trigonal LaRhSbO6 (P312) by DFT (r2SCAN) -> energy above hull (E_hull) 41 meV atom⁻¹, cohesive energy 5.22 eV per atom, ρ_calc 6.14 g/cm³, heat of formation with spin-orbit effects included -1.995 eV per atom
Rb2Zn3GeP4 (C222) by DFT (r2SCAN) -> energy above hull (E_hull) 40 meV atom⁻¹, cohesive energy 2.74 eV per atom, ρ_calc 4.06 g/cm³
monoclinic Rb2Zn2Te2S (C2/m) by r²SCAN+rVV10 -> energy above hull (E_hull) 39 meV atom⁻¹, cohesive energy 2.85 eV per atom, ρ_calc 4.53 g/cm³, heat of formation with spin-orbit effects included -0.976 eV per atom
Rb2Ca2NpO6 (C2/m) by r²SCAN+U -> energy above hull (E_hull) 34 meV atom⁻¹, ρ_calc 4.83 g/cm³
triclinic C14H8N2O9Ru3 (P-1) by r²SCAN+rVV10 -> energy above hull (E_hull) 264 meV atom⁻¹, cohesive energy 5.46 eV per atom, ρ_calc 2.41 g/cm³
Na2PuCl5 (Cmcm) by r²SCAN+rVV10 -> energy above hull (E_hull) 84 meV atom⁻¹, cohesive energy 3.81 eV per atom, ρ_calc 3.20 g/cm³, heat of formation with spin-orbit effects included -2.230 eV per atom
orthorhombic CsKPtBi2 (Pmma) by r²SCAN+rVV10 -> energy above hull (E_hull) 7 meV atom⁻¹, cohesive energy 3.03 eV per atom, ρ_calc 7.06 g/cm³, heat of formation with spin-orbit effects included -0.408 eV per atom
monoclinic Ba8IrZn2 (C2/m) by r²SCAN+rVV10 -> energy above hull (E_hull) 67 meV atom⁻¹, cohesive energy 2.72 eV per atom, ρ_calc 4.31 g/cm³, heat of formation with spin-orbit effects included -0.092 eV per atom